DFT results

r2SCAN gives Sc<sub>4</sub>Ru<sub>3</sub>Si (P4/mmm) an Im ε<sub>inter</sub> at ħω = 0.5 eV of 36, an Im ε<sub>inter</sub> at ħω = 0.75 eV of 12, an Im ε<sub>inter</sub> at ħω = 1 eV of 9.1, an Im ε<sub>inter</sub> at ħω = 1.25 eV of 20, an Im ε<sub>inter</sub> at ħω = 1.5 eV of 33 and an Im ε<sub>inter</sub> at ħω = 2 eV of 16. r2SCAN+D3(BJ) gives CSe<sub>2</sub> (Pnma) an electron band mass of 1.27 m_e.